{"formula": "cubic Al (111)/orthorhombic Ba2ZnBi2 (010)", "xc": "r²SCAN+rVV10", "shortest distance across [Å]": 2.91, "interface dipole [eV]": 1.39}
{"formula": "cubic Nb3Te (100)/orthorhombic Sb2Se3 (100)", "xc": "r²SCAN+rVV10", "shortest distance across [Å]": 2.54, "interface dipole [eV]": -0.68}